- Rh$_5$Mn (P4/mmm, #123): DFT-PBEsol polycrystalline shear wave velocity 3.801 km/s, Debye temperature (elastic) 532.9 K
- TaMnB$_4$ (P6/mmm, #191): DFT (r2SCAN) shear modulus 167 GPa, elastic modulus 393 GPa, Poisson ratio (ν) 0.17, density ρ 9.02 g/cm³, hydrostatic bulk modulus 176 GPa, A$_U$ 1.2
- C$_{12}$H$_{28}$Br$_{12}$Cu$_6$N$_4$Pb (R-3, #148): r2SCAN+rVV10 principal EFG component V$_{zz}$ at the Pb site -5.63 ×10²¹ V/m², EFG asymmetry (Pb) 0.00, principal EFG component V$_{zz}$ at the Cu site -1.01 ×10²¹ V/m², EFG asymmetry (Cu) 0.63, Cu quadrupolar coupling magnitude 5.35 MHz, max. NQR freq. (Cu) 2.84 MHz
- SrCuIn$_5$ (P2$_1$/m, #11): DFT (r2SCAN) density ρ 6.97 g/cm³, energy above the convex hull of competing phases 38 meV per atom, cohesive energy E$_c$ 2.80 eV/atom, total DOS at the Fermi energy 0.34 per eV per atom
- In$_3$Ga$_2$N$_5$ (I-4m2, #119): MACE-MPA-0 (machine-learned potential) formation energy per atom -0.14 eV/atom
- Be$_2$ZnCdSe$_4$ (I-4, #82): PET-OMAD-S (machine-learned potential) Hill shear modulus 32.65 GPa, polycrystalline Young's modulus (Hill) 83.92 GPa, Γ-point frequency of the computational cell's topmost phonon branch 513.4 cm-1, mixing energy relative to BeCdSe$_2$ and BeZnSe$_2$ in the I-42d structure 8.348 meV per atom, Hill-averaged Poisson ratio 0.285, speed of sound (longitudinal, polycrystalline) 4.585 km/s
- Mg3In2Sn6 (P-1): DFT (r2SCAN) 5s orbital population per In atom (occupied states) 1.5, mean energy of the filled indium 5s states measured from the Fermi level -4.63 eV, 5p orbital population per In atom (occupied states) 1.9, mean energy of the filled indium 5p states measured from the Fermi level -3.69 eV, 5s orbital population per Sn atom (occupied states) 1.7, mean energy of the filled tin 5s states measured from the Fermi level -6.80 eV
- La$_2$PdCu$_3$Ge$_4$ (P-4m2, #115): DFT (r2SCAN) DOS at E$_F$ 0.37 per eV per atom
- tetragonal PtRb2Cl4 (P4/mmm): r2SCAN + spin-orbit coupling r²SCAN bandgap including SOC 1.98 eV
- C$_{18}$H$_{14}$ClN$_3$ (P-1, #2): hybrid DFT (HSE06) calculated minimum direct band gap 2.88 eV, calculated E$_{gap}$ with SO coupling 2.86 eV
- CuAu$_2$InO$_6$ (C2/c, #15): r2SCAN + spin-orbit coupling (remark: The undoped crystal's own electrons and holes change the coefficient by 10 μV/K or more up to 10¹⁹ per cm³ at 600 K and up to 10²⁰ at 900 K, and the second set's often at heavier doping and lower temperature too. Those values, of which some even have their sign reversed, hang on the gap, and on giving electrons and holes the same relaxation time. r2SCAN usually makes a gap too narrow. HSE06 gives these bands a gap of 1.81 eV; The holes are so heavy that they may hop rather than move in bands, which the calculation assumes) Seebeck coefficient α (undoped, direction of maximum σ, T = 600 K) -294 μV K⁻¹, Seebeck coefficient α (undoped, direction of maximum σ, T = 900 K) -180 μV K⁻¹, Seebeck coeff. (intrinsic, 2nd most conductive direction, 600 K) -462 μV K⁻¹, Seebeck coeff. (intrinsic, 2nd most conductive direction, 900 K) -275 μV K⁻¹, zero-doping Seebeck coefficient at 600 K in the third most conductive principal direction 474 μV K⁻¹, zero-doping Seebeck coefficient at 900 K in the third most conductive principal direction 335 μV K⁻¹
- ZrFe4Si2 (Pnnm), (010) surface: DFT (r2SCAN) γ$_{surf}$ 2.31 J/m²
- CdGa2Br6 (C2/c): r2SCAN+rVV10 volume 30.5 Å³/atom
- K2RbH2F (I4/mmm), (110)-oriented surface, 11.2 Å film: hybrid DFT (HSE06) film thickness (nucleus to nucleus) 8.583 Å, shortest interatomic distance 2.769 Å
- TaNb$_2$VIr$_4$Ge$_4$ (I-42m, #121): DFT (r2SCAN) volume 17.5 Å³/atom
- LuAgO (P4/nmm, #129): DFT-PBEsol lowest zone-center optical phonon frequency (negative if imaginary) 41.97 cm-1
- Ba$_2$Sr$_2$Sb$_3$ (C2/m, #12): r2SCAN+rVV10 incompressibility 29 GPa
- DyBiTe3 (R3m), elements: Bi and Dy: HSE06+D3 formation energy E$_f$ of the most favorable Bi–Dy swap defect 0.09 eV
- Y$_2$Ti$_2$SiO$_9$ (C2/m, #12): DFT (r2SCAN) splitting of the top two valence bands 0.00 eV
- Sc7Pt2Se2 (Imm2): DFT (r2SCAN) C$_{11}$ 141 GPa, C$_{12}$ 73.9 GPa, C$_{13}$ 69.4 GPa, C$_{22}$ 155 GPa, C$_{23}$ 58.2 GPa, C$_{33}$ 117 GPa
- AuAg$_4$, slab model of the (001) surface, about 10 Å thick ({100} on the underlying cubic axes), with Li for the outermost Ag: hybrid DFT (HSE06) density of states within about 0.2 eV of the Fermi energy 0.310 states/eV per atom
- bromellite (beryllium oxide), valence-band holes: HSE06 + spin-orbit coupling thermopower at 600 K for a doping level of 1e+18 cm⁻³ 750 μV K⁻¹, thermopower at 600 K for a doping level of 1e+19 cm⁻³ 552 μV K⁻¹, thermopower at 600 K for a doping level of 1e+20 cm⁻³ 357 μV K⁻¹, thermopower at 600 K for a doping level of 1e+21 cm⁻³ 180 μV K⁻¹
- Ca4N2ClF (R-3m): DFT (r2SCAN) shear modulus 45 GPa, elastic modulus 111 GPa
- titanium trialuminide/amorphous silica gate stack: r2SCAN with HSE06 band edges (remark: a learned potential made the glass; doubtful) hole injection barrier 5.364 eV
- potassium iodide (100) [Fm-3m] grown on rubidium iodide (100) [Fm-3m]: r2SCAN+rVV10 interfacial work of separation 0.312 J/m², shortest distance across the interface 3.52 Å
- V6Ga2Al (P-1): DFT (r2SCAN) 3p orbital population per Al atom (occupied states) 2.5, mean energy of the filled aluminum 3p states measured from the Fermi level -3.10 eV
- Ni$_2$PdCu (P4/mmm, #123): DFT (r2SCAN) magnetization M 0.40 μB per atom
- Ta$_2$Nb$_4$C$_3$ (P-3m1, #164): r2SCAN+SOC volume 14.0 Å³/atom
- LaSb$_5$O$_{12}$ (R-3m, #166), point defect N$_{O}$, site 18h at 0.13 0.87 0.72, in the growth that favours it most: r2SCAN with HSE06 band edges defect formation energy ΔH$_D$,q (q = +3, E$_F$ = E$_V$) 1.81 eV, defect formation energy ΔH$_D$,q (q = +2, E$_F$ = E$_V$) 2.42 eV, defect formation energy ΔH$_D$,q (q = 0, E$_F$ = E$_V$) 3.51 eV, defect formation energy ΔH$_D$,q (q = -1, E$_F$ = E$_V$) 5.60 eV
- MgSnTeO$_6$ (P321, #150), valence-band holes: HSE06 + spin-orbit coupling (remark: The holes are so heavy that they may hop rather than move in bands, which the calculation assumes) (PF/τ)_max (300 K) 12 ×10¹⁰ W/(m K² s), (PF/τ)_max (600 K) 12 ×10¹⁰ W/(m K² s), (PF/τ)_max (900 K) 13 ×10¹⁰ W/(m K² s)
- Li$_2$PO$_2$N (Cmc2$_1$, #36), at 300 K: DFT (r2SCAN) 50% quantile of the κ$_L$-weighted phonon frequency distribution for a 100 nm grain size 134 cm-1, 90% quantile of the κ$_L$-weighted phonon frequency distribution for a 100 nm grain size 324 cm-1
- La3AlO6 (Cmc21), O vacancy, site 8b at 0.16 0.01 0.27, in the growth that favours it most: r2SCAN with HSE06 band edges defect formation energy ΔH$_D$,q (q = +2, E$_F$ = E$_V$) -6.63 eV, defect formation energy ΔH$_D$,q (q = +1, E$_F$ = E$_V$) -3.20 eV, defect formation energy ΔH$_D$,q (q = 0, E$_F$ = E$_V$) 1.44 eV, defect formation energy ΔH$_D$,q (q = -1, E$_F$ = E$_V$) 6.72 eV, defect formation energy ΔH$_D$,q (q = -2, E$_F$ = E$_V$) 12.12 eV